We ran r²SCAN on monoclinic SrWN3 (C2/m) (evaluated at temperature T = 300 K) and found that its 50% thermal conductivity accumulation frequency is 60 cm^-1 and its 90% thermal conductivity accumulation frequency is 152 cm^-1.
We ran r2SCAN+U on rhombohedral MnIn2HfO6 (R3) and found that its average Bader charge of Mn is 1.54 e, its average Bader charge of In is 1.96 e, its average Bader charge of Hf is 2.69 e and its average Bader charge of O is -1.36 e.
When orthorhombic ScIn2AlN4 (Amm2) (10 GPa) is calculated with r2SCANh, the calculated min. direct gap is 2.581 eV.
We ran r²SCAN on tetragonal Zr3Bi (I-4) and found that its 4d orbital population per Zr atom (occupied states) is 3.1, its barycentre of the filled part of the Zr 4d band referenced to the Fermi energy is -1.37 eV, its 6s orbital population per Bi atom (occupied states) is 1.5, its barycentre of the filled part of the Bi 6s band referenced to the Fermi energy is -11.81 eV, its 6p orbital population per Bi atom (occupied states) is 3.6 and its barycentre of the filled part of the Bi 6p band referenced to the Fermi energy is -3.60 eV.
When trigonal BaVBiO6 (P312) is calculated with PET-OMAD-S (machine-learned potential), the incompressibility is 81 GPa.
We ran r²SCAN on Sr4Pd2Pt (R-3m) and found that its unscreened Drude plasma frequency ħω_p is 2.65 eV, its lowest plasmon excitation energy is 9.65 eV, its solar-weighted absorptance of an optically thick sample is 48 %, its visible light transmission (VLT) through a 10 nm film is 32 %, its hyperbolic window width is 0.00 eV and its mean ε2 over 800–2500 nm (interband only, no Drude term) is 26.
When Sr5Mn2N6 (C2/c) is calculated with r²SCAN, the 44 component of the elastic stiffness tensor in Voigt notation is 38.8 GPa, the 55 component of the elastic stiffness tensor in Voigt notation is 47.0 GPa, the 66 component of the elastic stiffness tensor in Voigt notation is 38.7 GPa, the 15 component of the elastic stiffness tensor in Voigt notation is -1.8 GPa, the 25 component of the elastic stiffness tensor in Voigt notation is -3.9 GPa and the 35 component of the elastic stiffness tensor in Voigt notation is -18.0 GPa.
When hexagonal ScIrAl (P-62m) is calculated with r²SCAN, the perceptual lightness L* is 77, the CIE 1976 a* coordinate is 4, the CIELAB b* is -2 and the chroma (C*ab) is 4.
When hexagonal W4C2SiGe (P-6m2) is calculated with PET-OMat-S (machine-learned potential) (remark: without LO-TO splitting), the top zone-centre optical mode is 579 cm^-1.
We ran r²SCAN on monoclinic Na2Cu2CrTe4 (C2/m) and found that its partial DOS of Cu 3d states at EF per eV and Cu atom is 0.24, its partial DOS of Cr 3d states at EF per eV and Cr atom is 0.081, its partial DOS of Te 5s states at EF per eV and Te atom is 0.004 and its partial DOS of Te 5p states at EF per eV and Te atom is 0.46.
We ran r2SCAN + spin-orbit coupling on electron transport in orthorhombic LiInGeO4 (Pnma) and found that its thermopower at 600 K for a doping level of 1e+18 cm⁻³ is -446 μV K⁻¹, its thermopower at 600 K for a doping level of 1e+19 cm⁻³ is -253 μV K⁻¹ and its thermopower at 600 K for a doping level of 1e+20 cm⁻³ is -93 μV K⁻¹.
When tetragonal Sc3Au4Zn (P4/mmm) is calculated with r²SCAN, the mean Bader atomic volume of scandium is 10.8 Å3, the mean Bader atomic volume of gold is 25.5 Å3 and the mean Bader atomic volume of zinc is 13.0 Å3.
We ran PBEsol+DMFT on Ti4NiAl7 (Immm) and found that its calculated band-gap energy is 0.0 eV.
We ran r²SCAN on monoclinic MgIn2 (C2/m) and found that its Drude plasma energy ħΩ_p is 8.24 eV, its Fermi velocity vF (rms) is 12.4 ×10⁵ m/s, its ρ0λ product is 9.35 ×10⁻¹⁶ Ω m², its lowest free-carrier plasma energy is 7.36 eV, its largest intraband plasma frequency is 8.66 eV and its resistivity–mean free path product along the best axis is 8.59 ×10⁻¹⁶ Ω m².
When tetragonal BeCdZn2S4 (I-42m) is calculated with B3LYP+SOC, the lowest optical phonon frequency at Γ (imaginary shown as negative) is 86.39 cm^-1.
We ran HSE06+D3(BJ) on monoclinic C2F4S2 (P21/c) (remark: doubtful: it relaxed to a cell whose proportions differ from the given one's by over 8%; without LO-TO splitting) and found that its top zone-centre optical mode is 1181 cm^-1.
We ran r2SCAN with HSE06 band edges on the N self-interstitial in wurtzite-derived Zn3WN4 (atomic chemical potentials pinned by the products of host decomposition) (remark: further charges may be stable) and found that its formation energy (EF = Eg/2) is 3.94 eV.
When tetragonal In2TeS2 (I41md) is calculated with r2SCAN+rVV10, the calculated band-gap energy is 2.0 eV.
We ran r2SCAN + spin-orbit coupling on free holes in pyrite-type platinum dibismuthide (remark: The undoped crystal's own electrons and holes change the coefficient by 10 μV/K or more up to 10²¹ per cm³ at 300 K, up to 10²¹ at 600 K and up to 10²¹ at 900 K, and the second set's often at heavier doping and lower temperature too. Those values hang on the overlap, and on giving electrons and holes the same relaxation time. HSE06 gives these bands no gap) and found that its thermopower at 300 K for a doping level of 1e+18 cm⁻³ is 9 μV K⁻¹, its thermopower at 300 K for a doping level of 1e+19 cm⁻³ is 9 μV K⁻¹, its thermopower at 300 K for a doping level of 1e+20 cm⁻³ is 11 μV K⁻¹ and its thermopower at 300 K for a doping level of 1e+21 cm⁻³ is 24 μV K⁻¹.
We ran r²SCAN on hexagonal SrCaGa2Si2 (P63/mmc) and found that its absolute value of eQV_zz/h at the calcium nucleus is 1.23 MHz, its position of the highest-frequency peak in the calcium NQR spectrum is 0.263 MHz, its electric field gradient (EFG) Vzz at gallium nuclei is 3.57 ×10²¹ V/m², its (Vxx − Vyy)/Vzz at the Ga site is 0.00, its absolute value of eQV_zz/h at the gallium nucleus is 14.8 MHz and its position of the highest-frequency peak in the gallium NQR spectrum is 7.39 MHz.
We ran HSE on monoclinic SrCaBN2Cl (P21/m) and found that its calculated band-gap energy is 3.9 eV.
When hexagonal Yb3Ni13B2 (P6/mmm) is calculated with r²SCAN, the magnetization is 0.23 T and the spin polarization at the Fermi level is -74 %.
When monoclinic SrV2TeO8 (C2/m) is calculated with r²SCAN, the valence-band separation Ev1 − Ev2 is 1.50 eV.
When orthorhombic BaSrMgP2 (Cmc21) is calculated with HSE, the atomic volume is 28 A^3/atom.
When tetragonal Ti3Pt4Bi4 (I-42m) is calculated with r2SCAN + spin-orbit coupling, the spin-splitting energy ΔE (VB) is 16 meV, the valence-band spin-splitting coefficient α is 0.43 eV Å and the magnitude of the conduction-band spin splitting is 0.00 meV.
We ran r²SCAN on MgGa4O7 (C2/c) (at 300 K) and found that its median speed of the phonons responsible for heat conduction along the hardest heat-flow direction is 1.9 km/s and its κ-weighted median phonon lifetime for transport along the least conductive direction is 14 ps.
We ran r²SCAN on cubic perovskite lead zirconium oxide and found that its ΔHf is -2.7 eV per atom.
We ran r²SCAN on tetragonal SrLa4Pt4 (I4/m) and found that its average Bader charge of Sr is 1.29 e, its average Bader charge of La is 1.44 e and its average Bader charge of Pt is -1.76 e.
When monoclinic barium dicarbide (C2/c) is calculated with GGA-PBEsol, the calculated min. direct gap is 2.036 eV.
When orthorhombic Na2AgAs (Cmcm) is calculated with r²SCAN, the ratio of bulk modulus to shear modulus is 1.73, the longitudinal elastic wave velocity (vl) is 3.69 km/s, the shear-wave speed cs is 2.11 km/s, the Debye sound velocity vD is 2.35 km/s, the TD is 247 K and the minimum phonon thermal conductivity is 0.55 W m-1 K-1.
We ran r2SCAN shifted to the HSE06 gap on Ca6N3HCl2 (P-3m1) and found that its real part of the refractive index at 589 nm with the electric field perpendicular to c is 2.17 and its refractive index along the c axis at 589 nm is 2.21.
We ran r²SCAN on orthorhombic CsHoZnTe3 (Cmcm) and found that its ρ_calc is 5.65 g/cm³ and its decomposition energy ΔEd (compound minus competing phases) is -26 meV per atom. Experimentally, CsHoZnTe3 (Cmcm) has a density of 5.847 g/cm³ (orthorhombic, 153 K, calculated from X-ray cell).